Simulation summary

crystal, space group, method, result
CsInBr4, I4_1/a, DFT-PBE, unit cell volume 1093 Å³; number of formula units Z 4
Cr4As3P, Pmm2, DFT-r2SCAN, unit cell volume 129.6 Å³; number of formula units Z 1; volume per atom 16.20 Å³
CuAu-ordered InGaSb2, P-4m2, SevenNet-l3i5+D3(BJ) (machine-learned potential), volume of the conventional unit cell 126.0 Å³; number of formula units Z 1
BaMgCu, P4/nmm, optB86b-vdW, cell volume V (6 atoms) 171.8 Å³
TiTaNbN3, C2/c, DFT-PBE, volume of the unit cell (24 atoms) 249.5 Å³
HfTiV2Zn12, I4/mmm, PBE+D3(BJ), unit cell volume 454.1 Å³; number of formula units Z 2
Sc3Ni4P4, Immm, DFT-r2SCAN, unit cell volume 293.3 Å³; number of formula units Z 2; volume per atom 13.33 Å³
CaAl2O4, P21/c, DFT-r2SCAN, cell volume (Z = 8) 698.9 Å³
ordered Cs0.5K0.5HI2, I422, r²SCAN+D4, unit-cell volume (16 atoms) 616.3 Å³
Sb2SiS5, P2_12_12, r²SCAN+rVV10, volume of the conventional unit cell 422.2 Å³; number of formula units Z 2
Co2FeGa, Fm-3m, vdW-DF3-opt2, volume of the conventional unit cell (Z = 4) 182.9 Å³
ScCuCr2S4, P4/mmm, MACE-MPA-0 (machine-learned potential), cell volume V (8 atoms) 135.5 Å³
TaVIr2Si2, P-4m2, DFT-r2SCAN, cell volume V (Z = 1) 98.52 Å³; volume per atom 16.42 Å³
ordered Na2AuP0.5As0.5, Amm2, DFT-PBEsol, unit cell volume 348.5 Å³; number of atoms in the cell 16
AuZn2Bi, P4/mmm, r²SCAN+rVV10, unit cell volume (76 atoms) 1504 Å³
zinc-blende ZnSe, F-43m, r²SCAN+D3(BJ), volume of the unit cell (Z = 4) 178.9 Å³
CaTe, P6_3/mmc, HSE06+D3, unit cell volume 150.8 Å³; number of atoms in the cell 4
Mg10Al3Cd, Cm, PET-MAD-S 1.6 (machine-learned potential), cell volume V (Z = 2) 598.1 Å³; volume per atom 21.36 Å³
CdHg3S2Te2, R3m, Stillinger-Weber (force field), unit cell volume (hexagonal axes) 698.5 Å³; number of atoms in the cell 24
ZrSi5Ge6, P3m1, DFT-PBEsol, cell volume V 268.4 Å³; number of formula units Z 1
PdAuAg, I4mm, optB88-vdW, cell volume V 101.0 Å³; number of atoms in the cell 6; volume per atom 16.84 Å³
SrHoNiAs2, Cmc21, DFT-PBE, unit cell volume 468.0 Å³; number of formula units Z 4; volume per atom 23.40 Å³
cubic K2AgSbCl6, -, DFT-r2SCAN, volume of the unit cell (Z = 4) 1182 Å³
Lu2OS2, P2_1/c, DFT-r2SCAN, cell volume 364.5 Å³; number of formula units Z 4
LaTeF, P4/nmm, PET-MAD-S 1.6 (machine-learned potential), cell volume (6 atoms) 142.8 Å³
Ag3SBr, Fmm2, PET-OMAD-S (machine-learned potential), cell volume V 856.9 Å³; number of atoms in the cell 40; volume per atom 21.42 Å³
Zr2NiPt, Amm2, DFT-r2SCAN, unit cell volume (8 atoms) 143.8 Å³
W2Nb2C3, C2/m, PET-MAD-S 1.6 (machine-learned potential), cell volume V (14 atoms) 165.5 Å³
YNi4Sn, Cmmm, DFT-HSE06, cell volume 180.4 Å³; number of atoms in the cell 12
Rh3Te2, Cmcm, DFT-r2SCAN, cell volume V 360.6 Å³; number of atoms in the cell 20
K4CdAs2, R-3m, DFT-r2SCAN, "cell volume (hexagonal axes, 21 atoms) 807.3 Å³"
Sr2Ca6Ir, Fm-3m, DFT-r2SCAN, cell volume (Z = 4) 1496 Å³